At the DFT (r2SCAN) level, alpha′-Ca(BH4)2 (I-42d) shows an atomic volume of 10.1 A^3/atom.